Computed values

tetragonal TaNb₂Sb₃ (space group I4₁md, tetragonal) by mBEEF → energy of formation -0.2 eV per atom
tetragonal BaPd₂As₂ (space group P4/nmm, tetragonal) by r2SCAN → mean Bader basin volume (Ba) 24.3 Å³, mean Bader basin volume (Pd) 19.7 Å³, mean Bader basin volume (As) 21.0 Å³
Rb2InNpBr6 (space group P21/c) by r2SCAN+rVV10 → volume 37 Å³ per atom
film of cubic Xe(100) on rhombohedral Ba₂NF(101̄4) by r2SCAN+rVV10 → work of separation 0.148 J/m², shortest distance across 3.60 Å, interface dipole -0.212 eV
triclinic Am₃SbO₇ (space group P1̄, triclinic) by r2SCAN → nearest neighbours (Sb–O) 1.96 Å, nearest neighbours (Am–O) 2.22 Å
zircon terbium orthovanadate by SCAN → energy of formation -3.3 eV per atom
rhombohedral magnesium tellurite (MgTeO₃) (space group R3̄, rhombohedral) by HSE06+D3 → volume 14 Å³ per atom
rhombohedral Li₄Sc₃NpTe₈ (space group R3̄m, rhombohedral) by r2SCAN+rVV10 → net moment 0.2 μB per atom